Calculated properties

formula  space group  case  functional  result
GaAl3InCuO8  R3m, #160  under biaxial strain of -0.5% in the (0001) plane  DFT-PBEsol  ΔE vs. the undeformed cell 0.502 meV atom⁻¹; mean in-plane stress σ∥ (positive = tensile) -1.592 GPa
ZnLi2At4  I-42m, #121  -  r2SCAN+rVV10 shifted to the HSE06 gap  RI (long-wavelength limit) 2.08; ε_inf 4.33; refractive index at 589 nm 2.18; Δn(λ → ∞) 0.013; birefringence value (Δn) at λ = 589 nm 0.013; Vd 14
A-site-ordered perovskite Mn4Cu3CaO12  -  -  DFT (r2SCAN)  mean local plus induced spin moment per Cu atom 0.81 Bohr magnetons; mean local plus induced spin moment per Mn atom 2.85 Bohr magnetons
Cu2ZrSc3  P4/mmm, #123  -  SG4  density of states within about 0.4 eV of the Fermi energy 1.000 states/eV per atom
PrRbSe2  R-3m, #166  -  r2SCAN+rVV10  root-mean-square displacement of rubidium along the c axis at 298 K 0.117 angstrom; √⟨u_⊥c²⟩ of Rb at 298 K 0.137 angstrom; root-mean-square displacement of praseodymium along the c axis at 298 K 0.107 angstrom; √⟨u_⊥c²⟩ of Pr at 298 K 0.091 angstrom; root-mean-square displacement of selenium along the c axis at 298 K 0.102 angstrom; √⟨u_⊥c²⟩ of Se at 298 K 0.101 angstrom
GaTiB  P-6m2, #187  under biaxial strain of -0.5% in the (0001) plane  DFT-PBEsol  lowest zone-center optical phonon frequency (negative if imaginary) 101.4 1/cm
In2CuRbBr8  R-3, #148  -  r2SCAN+rVV10  convex hull distance ΔE_hull 58 meV atom⁻¹; atomization energy per atom 2.86 eV/atom; mass per unit volume 4.54 g/cc
SnNbTi2(110) slab  Ama2, #40  film thickness 10.7 Å  PET-OMat-S (machine-learned potential)  surface energy 1.61 J/m^2
tetragonal CaGeN2(110) on cubic C(110)  -  -  r2SCAN+rVV10 with HSE06 band edges  Ev(CaGeN2) - Ev(C) 0.34 eV; Ec(CaGeN2) - Ec(C) -0.96 eV
TbNi4P2  P42/mnm  -  DFT (r2SCAN)  EFG Vzz (Ni) -1.63 ×10²¹ V/m²; ηQ(Ni) 0.20; absolute value of eQV_zz/h at the nickel nucleus 6.39 MHz; position of the highest-frequency peak in the nickel NQR spectrum 3.22 MHz; EFG Vzz (P) 2.67 ×10²¹ V/m²; ηQ(P) 0.77
C4H7N8NaO3(100) slab  P-1, #2  H termination above HON  r2SCAN+rVV10  displacement of surface hydrogen atoms away from the middle of the slab -0.47 angstrom
Nb2NiTe6  C2/m  -  hybrid DFT (HSE06)  bandgap calculated with spin–orbit coupling (SOC) 0.00 eV